First-principles data

With r2SCAN, we obtain for InHf5S8 (space group C2/m) an energy above hull of 67 meV/atom, a cohesive energy of 5.71 eV/atom, a states at Fermi level of 0.51 per eV per atom, an unenhanced Sommerfeld coefficient of 16.9 mJ/(mol K²), a density of 7.01 g/cm³ and a formation energy with spin-orbit coupling of -1.579 eV/atom.
With r²SCAN+rVV10, we obtain for Bi<sub>2</sub>Sr<sub>6</sub>PS (space group P2<sub>1</sub>/c) an energy above hull of 86 meV/atom, a cohesive energy of 3.68 eV/atom, a states at Fermi level of 0.30 per eV per atom, an unenhanced Sommerfeld coefficient of 7.1 mJ/(mol K²), a density of 4.65 g/cm³ and a formation energy with spin-orbit coupling of -1.333 eV/atom.
With r2SCAN, we obtain for calcium diazenide (CaN2) (space group C2/c) an energy above hull of 0.0 meV/atom, a cohesive energy of 4.53 eV/atom, a states at Fermi level of 0.17 per eV per atom, an unenhanced Sommerfeld coefficient of 1.17 mJ/(mol K²) and a density of 2.92 g/cm³.
Calculations on GeIrS3 (space group P21/m) with r²SCAN+rVV10 yield an energy above hull of 107 meV/atom, a cohesive energy of 4.57 eV/atom, a states at Fermi level of 0.25 per eV per atom, an unenhanced Sommerfeld coefficient of 2.90 mJ/(mol K²), a density of 6.40 g/cm³ and a formation energy with spin-orbit coupling of -0.394 eV/atom.
With r2SCAN, we obtain for LaVGe3 (space group P63/mmc) an energy above hull of 0.0 meV/atom, a cohesive energy of 4.69 eV/atom, a states at Fermi level of 0.12 per eV per atom, an unenhanced Sommerfeld coefficient of 1.45 mJ/(mol K²) and a density of 6.86 g/cm³.
With r²SCAN+U+rVV10, we obtain for Ag3CrCl8 (space group C222) an energy above hull of 38 meV/atom, a states at Fermi level of 0.55 per eV per atom, an unenhanced Sommerfeld coefficient of 15.6 mJ/(mol K²) and a density of 3.89 g/cm³.
Calculations on In<sub>2</sub>Pt<sub>4</sub>YLa (space group P-6m2) with r2SCAN yield an energy above hull of 10 meV/atom, a cohesive energy of 5.49 eV/atom, a states at Fermi level of 0.49 per eV per atom, an unenhanced Sommerfeld coefficient of 9.20 mJ/(mol K²), a density of 12.17 g/cm³ and a formation energy with spin-orbit coupling of -1.005 eV/atom.
With r2SCAN, we obtain for RhNiYGe<sub>2</sub> (space group P4/nmm) an energy above hull of 0.0 meV/atom, a cohesive energy of 5.26 eV/atom, a states at Fermi level of 0.33 per eV per atom, an unenhanced Sommerfeld coefficient of 3.95 mJ/(mol K²) and a density of 7.99 g/cm³.
Calculations on SnAgLa<sub>2</sub> (space group P2<sub>1</sub>/m) with r2SCAN yield an energy above hull of 49 meV/atom, a cohesive energy of 4.11 eV/atom, a states at Fermi level of 0.48 per eV per atom, an unenhanced Sommerfeld coefficient of 4.56 mJ/(mol K²), a density of 6.77 g/cm³ and a formation energy with spin-orbit coupling of -0.617 eV/atom.
Calculations on WIrCsO<sub>6</sub> (space group Imma) with r2SCAN yield an energy above hull of 38 meV/atom, a cohesive energy of 5.39 eV/atom, a states at Fermi level of 0.33 per eV per atom, an unenhanced Sommerfeld coefficient of 7.11 mJ/(mol K²), a density of 7.51 g/cm³ and a formation energy with spin-orbit coupling of -1.762 eV/atom.
With r2SCAN, we obtain for IrRu<sub>2</sub>Zr<sub>3</sub> (space group P4/mmm) an energy above hull of 37 meV/atom, a cohesive energy of 6.90 eV/atom, a states at Fermi level of 0.43 per eV per atom, an unenhanced Sommerfeld coefficient of 6.12 mJ/(mol K²), a density of 10.58 g/cm³ and a formation energy with spin-orbit coupling of -0.764 eV/atom.
In experiments on SbAs (hexagonal, R-3m), the density is 6 g/cm³ (298 K). With r²SCAN+rVV10, we obtain for SbAs (space group C2/m) an energy above hull of 28 meV/atom, a cohesive energy of 2.91 eV/atom, a states at Fermi level of 0.05 per eV per atom, an unenhanced Sommerfeld coefficient of 0.22 mJ/(mol K²), a density of 5.97 g/cm³ and a formation energy with spin-orbit coupling of 0.019 eV/atom.